monoclinic AuCsH3N in C2/c, monoclinic was studied in r²SCAN with spin–orbit coupling (remark: The undoped crystal's own electrons and holes change the coefficient by 10 μV/K or more up to 10¹⁸ per cm³ at 900 K, and the second set's often at heavier doping and lower temperature too. Those values hang on the gap, and on giving electrons and holes the same relaxation time. r2SCAN usually makes a gap too narrow. HSE06 gives these bands a gap of 1.08 eV), where its electrical conductivity per relaxation time σ/τ of the undoped material in its most conductive direction at 600 K equals 0.00051 ×10¹⁸ per Ω m s, its electrical conductivity per relaxation time σ/τ of the undoped material in its most conductive direction at 900 K equals 0.025 ×10¹⁸ per Ω m s, its undoped σ/τ along the second-best conducting axis at 600 K equals 0.00042 ×10¹⁸ per Ω m s, its undoped σ/τ along the second-best conducting axis at 900 K equals 0.021 ×10¹⁸ per Ω m s, its lowest principal conductivity over scattering time at 600 K without doping equals 0.00013 ×10¹⁸ per Ω m s and its lowest principal conductivity over scattering time at 900 K without doping equals 0.0056 ×10¹⁸ per Ω m s.
orthorhombic CaPbO3 (calcium metaplumbate) in Pnma, orthorhombic was studied in r²SCAN with spin–orbit coupling (remark: The undoped crystal's own electrons and holes change the coefficient by 10 μV/K or more up to 10¹⁸ per cm³ at 900 K, and the second set's often at heavier doping and lower temperature too. Those values hang on the gap, and on giving electrons and holes the same relaxation time. r2SCAN usually makes a gap too narrow. HSE06 gives these bands a gap of 1.70 eV), where its intrinsic a-axis conductivity normalised by the relaxation time τ at 900 K equals 0.0064 ×10¹⁸ per Ω m s, its σ_bb/τ at zero doping and T = 900 K equals 0.0064 ×10¹⁸ per Ω m s and its c-axis electrical conductivity per relaxation time σ/τ of the undoped material at 900 K equals 0.0050 ×10¹⁸ per Ω m s.
NbBr4 in C2/m was studied in r²SCAN with spin–orbit coupling (remark: The undoped crystal's own electrons and holes change the coefficient by 10 μV/K or more up to 10¹⁸ per cm³ at 600 K and up to 10¹⁹ at 900 K, and the second set's often at heavier doping and lower temperature too. Those values, of which some even have their sign reversed, hang on the gap, and on giving electrons and holes the same relaxation time. r2SCAN usually makes a gap too narrow. HSE06 gives these bands a gap of 1.75 eV; The holes are so heavy that they may hop rather than move in bands, which the calculation assumes), where its intrinsic σ/τ at 600 K equals 0.00046 ×10¹⁸ per Ω m s and its intrinsic σ/τ at 900 K equals 0.016 ×10¹⁸ per Ω m s.
hexagonal CaGaGe in P6_3/mmc, hexagonal was studied in HSE06 with spin–orbit coupling, where its intrinsic σ/τ at 600 K equals 110 ×10¹⁸ per Ω m s and its intrinsic σ/τ at 900 K equals 110 ×10¹⁸ per Ω m s.